Calculations on PtAg in Pm-3m with r2SCAN yield a conventional cell volume (Z = 1) of 32.46 Å³.
With r2SCAN, we obtain for Y2Zn2TaN5 in P1 a unit-cell volume of 1070 Å³, a number of formula units Z of 8 and a volume per atom of 13.38 Å³.